{"formula": "Ti6AgHg", "sg": "Pm-3, #200", "xc": "r2SCAN+rVV10", "density [g/cm³]": 7.32, "energy above competing phases [meV/atom]": 30, "cohesive energy [eV/atom]": 4.25, "states at Fermi level [per eV per atom]": 0.94}
{"formula": "Cd3SbCl3", "sg": "Pm, #6", "xc": "r2SCAN meta-GGA", "density [g/cm³]": 4.022, "mean distance to the nearest neighbour [Å]": 2.588, "lattice constant a [Å]": 7.048, "lattice constant b [Å]": 4.712, "lattice constant c [Å]": 7.184, "β of the conventional cell [°]": 101.9}
{"formula": "Hf17.7Ta10.9Y3.5O67.9 glass", "xc": "r2SCAN+rVV10", "remark": "a learned potential made the glass", "density [g/cm³]": 8.62}
{"formula": "LuCu7O12", "sg": "Im-3", "xc": "r2SCAN+U", "density [g/cm³]": 7.13, "energy above competing phases [meV/atom]": 134, "states at Fermi level [per eV per atom]": 0.12}